Simulation summary

formula & space group & method & result \\
\hline
Ga$_5$P$_4$Sb & R3m & PBEsol & cell volume (hexagonal axes) 649.9 Å³; number of atoms in the cell 30 \\
Sn$_2$GeSiO$_8$ & Imm2 & PBEsol & unit cell volume 249.8 Å³; number of formula units Z 2 \\
Bi$_4$Hg$_3$La$_3$ & I-43d & MACE-MPA-0 (machine-learned potential) & unit cell volume 1227 Å³; number of formula units Z 4; volume per atom 30.67 Å³ \\
Sn$_2$ZrS$_2$Se$_4$ & C2/m & r2SCAN+D3(BJ) & volume of the conventional unit cell (Z = 2) 453.9 Å³ \\
LaAsTe & Pnma & r2SCAN & cell volume 347.0 Å³; number of formula units Z 4 \\
Pt$_4$Ba$_3$As$_4$ & Immm & r2SCAN & unit cell volume (22 atoms) 526.2 Å³ \\
AlZr$_2$Mg & P4/mmm & optPBE-vdW & unit cell volume 82.42 Å³; number of formula units Z 1; volume per atom 20.61 Å³ \\
Sm2O3 & Ia-3 & PBEsol & unit cell volume (80 atoms) 1284 Å³ \\
Al$_2$BeCaSi & I4mm & r2SCAN & volume of the unit cell (Z = 2) 173.0 Å³ \\
UIn$_2$Sr$_3$O$_9$ & P2$_1$/c & r2SCAN & unit cell volume 866.4 Å³; number of atoms in the cell 60 \\
In$_2$TeS & P4/mmm & PBEsol & unit cell volume 103.4 Å³; number of formula units Z 1; volume per atom 25.84 Å³ \\
wolframite-type magnesium tungstate & - & PBEsol & cell volume V (Z = 2) 131.4 Å³ \\
Ti$_3$SrBa$_2$O$_9$ & Amm2 & SevenNet-l3i5 (machine-learned potential) & cell volume 394.6 Å³; number of atoms in the cell 30; volume per atom 13.15 Å³ \\
PtSTe & P-6m2 & PBE+D3(BJ) & unit cell volume 122.9 Å³; number of atoms in the cell 6 \\
Li$_2$RbKS$_2$ & P4mm & r2SCAN & unit cell volume 135.5 Å³; number of formula units Z 1 \\
Al7NP3As3 & R3m & HISS & cell volume (hexagonal axes) 829.0 Å³; number of formula units Z 3 \\